Sr2SiN2 [Cmce, No. 64] | DFT (r2SCAN) | Re(ε) at 633 nm 5.7 | absorptive part ε2 of the complex permittivity for 633 nm light 1.6
barium silver telluride (Ba4AgTe3) [Pmmm, No. 47] | r2SCAN+rVV10 | Re(ε) at 633 nm 6.3 | absorptive part ε2 of the complex permittivity for 633 nm light 0.62
Sc4CTe2S [P2/m] | DFT (r2SCAN) | Re(ε) at 633 nm 7.4 | absorptive part ε2 of the complex permittivity for 633 nm light 7.9
La2MgAs2 [P4/mbm] | r2SCAN+rVV10 | Re(ε) at 633 nm 8.3 | absorptive part ε2 of the complex permittivity for 633 nm light 18
Ca2Ni3CuSi4 [P-4m2] | DFT (r2SCAN) | Re(ε) at 633 nm -6.2 | absorptive part ε2 of the complex permittivity for 633 nm light 11
intermetallic PdCuAu2 [P4/mmm, No. 123] | DFT (r2SCAN) | Re(ε) at 633 nm -9.9 | absorptive part ε2 of the complex permittivity for 633 nm light 14
barium silicide (Ba3Si5) [Cmcm, No. 63] | DFT (r2SCAN) | Re(ε) at 633 nm 6.6 | absorptive part ε2 of the complex permittivity for 633 nm light 8.4
intermetallic CaPd3Al2 [P6/mmm, No. 191] | DFT (r2SCAN) | Re(ε) at 633 nm -15 | absorptive part ε2 of the complex permittivity for 633 nm light 12